Computed values

| formula | symmetry | functional | remark | result |
|---|---|---|---|---|
| Ga3ZnCu4Sr2 | P-4m2 | DFT (r2SCAN) | - | formation energy -0.3 eV per atom |
| Sb3GaAlN5 | R3m | hybrid DFT (HSE06) | - | density of states within about 0.2 eV of the Fermi level 0.205 states/eV per atom |
| gallium niobate | F-43m | DFT-PBEsol | - | formation energy -2.3 eV per atom |
| Y6PTe5 | C2/m | r2SCAN+rVV10 | - | wavelength (dip in reflectance) 480 nm; reflectance (dip in reflectance) 18 % |
| Mn2HTeBr | C2 | r2SCAN+rVV10 | - | formation energy -0.4 eV per atom |
| V7Ga3 | C2/m | DFT (r2SCAN) | - | shear modulus 73.9 GPa; Young's modulus 189 GPa; Poisson ratio 0.28; density 6.72 g/cm³; hydrostatic bulk modulus 141 GPa; universal anisotropy index 1.3 |
| Ru3Cr | Imm2 | DFT (r2SCAN) | - | volume 13 Å³ per atom |
| KAuIn3 | I4mm | DFT (r2SCAN) | - | states at Fermi level with spin-orbit coupling 0.44 per eV per atom |
| CuFe4Ni3 | Cmmm | DFT-PBEsol | - | volume 11 Å³ per atom |
| BeNa2B2O5 | C2/c | DFT (r2SCAN) | - | electron Frohlich coupling 2.58; electron polaron binding 193 meV; electron polaron mass 0.95 m_e; mean longitudinal polar phonon 71 meV |
| CaHfO3 | R-3 | hybrid DFT (HSE06) | - | computed least direct gap 6.75 eV; computed band gap with spin-orbit coupling 6.66 eV; computed least direct gap with spin-orbit coupling 6.72 eV |
| MoFePt4 | C2/m | DFT (r2SCAN) | - | elastic constant (C44) 92.9 GPa; elastic constant (C55) 117 GPa; elastic constant (C66) 126 GPa; elastic constant (C15) 27.2 GPa; elastic constant (C25) -50.4 GPa; elastic constant (C35) 6.3 GPa |
| Al2BaSiSe6 | P1 | r2SCANh | - | computed smallest direct gap 3.567 eV |
| Ga4InAg8 | C2/m | DFT (r2SCAN) | - | electrons per atom (filled shells, Ga 4s) 1.4; band centre from the Fermi level (filled shells, Ga 4s) -6.18 eV; electrons per atom (filled shells, Ga 4p) 2.4; band centre from the Fermi level (filled shells, Ga 4p) -3.61 eV |
| I4/mcm FeSn2(100) on P63mc GaN(10-10) | - | r2SCAN+rVV10 with HSE06 band edges | this method failed a lab check: a barrier's change between two metals on one substrate | electron barrier 1.19 eV; hole barrier 2.01 eV |
| NaTi2W2N5 | R-3m | DFT (r2SCAN) | - | density 9.13 g/cm³; cohesive energy 6.17 eV/atom; states at Fermi level 0.21 per eV per atom |